Computed values

## Al3 As1 In1 Sb3 (space group R3m, rhombohedral)
DFT-LDA results
conventional cell volume (hexagonal axes): 684.0 Å³
number of formula units Z: 3

## F6 Ga1 Li1 Na2 (space group Fm-3m, cubic)
r²SCAN results
conventional cell volume: 447.7 Å³
number of formula units Z: 4